Calculated properties

[r2SCAN+rVV10 with HSE06 band edges] 2D heterostructure PtSe2/WS2 (remark: this method failed a lab check: barrier for holes): valence-band offset (WS2 minus PtSe2) = 0.00642 eV
[r2SCAN+rVV10 with HSE06 band edges] 2D heterostructure In2Se3-oct/HfSeS (remark: this method failed a lab check: barrier for holes): valence-band offset (HfSeS minus In2Se3-oct) = 0.750 eV
[r2SCAN+rVV10 with HSE06 band edges] 2D heterostructure Sb2Te2Se/SnS2 (remark: this method failed a lab check: barrier for holes): valence-band offset (SnS2 minus Sb2Te2Se) = -2.03 eV
[r2SCAN+rVV10 with HSE06 band edges] 2D heterostructure ZrS2/HfS3 (remark: this method failed a lab check: barrier for holes): valence-band offset (HfS3 minus ZrS2) = 0.402 eV
[r2SCAN+rVV10 with HSE06 band edges] 2D heterostructure ZrSeS/PtSeS (remark: this method failed a lab check: barrier for holes): valence-band offset (PtSeS minus ZrSeS) = -0.467 eV
[r2SCAN+rVV10 with HSE06 band edges] HfNI on SnS (remark: this method failed a lab check: barrier for holes): valence-band offset (SnS minus HfNI) = 0.203 eV
[r2SCAN+rVV10 with HSE06 band edges] MgPSe3 on In2Se3-oct (remark: this method failed a lab check: barrier for holes): valence-band offset (In2Se3-oct minus MgPSe3) = -0.270 eV
[r2SCAN+rVV10 with HSE06 band edges] 2D heterostructure PtS2/HfSeS (remark: this method failed a lab check: barrier for holes): valence-band offset (HfSeS minus PtS2) = 0.756 eV
[r2SCAN+rVV10 with HSE06 band edges] Mg(OH)2 on PbI2 (remark: this method failed a lab check: barrier for holes): valence-band offset (PbI2 minus Mg(OH)2) = -1.12 eV